r2SCAN run on rhombohedral In2O6SnZn (R-3) finished: lowest optical phonon at the zone centre (negative if imaginary) = 106.9 cm⁻¹, mean lattice thermal conductivity at 300 K = 5.553 W/(m K), lattice thermal conductivity across the c axis at 300 K = 5.522 W/(m K), lattice thermal conductivity along the c axis at 300 K = 5.614 W/(m K), mean lattice thermal conductivity at 300 K with a single isotope of each element = 5.575 W/(m K)
r2SCAN+rVV10 shifted to the HSE06 gap run on hexagonal barium oxide chloride (Ba4OCl6) (P6_3mc) finished: refractive index at long wavelengths = 1.75, electronic permittivity = 3.05, refractive index at 589 nm = 1.77, birefringence at long wavelengths = 0.002, birefringence at 589 nm = 0.002, Abbe number = 46
r2SCAN run on monoclinic Cu4NaO12Te2Tl3 (C2/m) finished: isochoric specific heat at 298 K = 0.330 J/(g K)
r2SCAN+rVV10 run on triclinic C13H10F2N2O3 (P-1) finished: nearest neighbours (H–N) = 1.02 Å, nearest neighbours (C–H) = 1.08 Å, nearest neighbours (H–O) = 1.08 Å, nearest neighbours (C–O) = 1.23 Å, nearest neighbours (C–N) = 1.33 Å, nearest neighbours (C–F) = 1.34 Å